Computed values

At the r2SCAN+SOC level, holes in the valence band of Cu3 S1 Te3 V1 (space group R3m, #160) (remark: The undoped crystal's own electrons and holes change the coefficient by 10 μV/K or more up to 10¹⁸ per cm³ at 600 K and up to 10¹⁹ at 900 K, and the second set's often at heavier doping and lower temperature too. Those values hang on the gap, and on giving electrons and holes the same relaxation time. r2SCAN usually makes a gap too narrow. HSE06 gives these bands a gap of 0.99 eV) shows a maximum PF/τ at 300 K with a Seebeck coefficient of at least 100 μV/K in magnitude of 2.5 ×10¹⁰ W/(m K² s) and a maximum PF/τ at 600 K with a Seebeck coefficient of at least 100 μV/K in magnitude of 18 ×10¹⁰ W/(m K² s).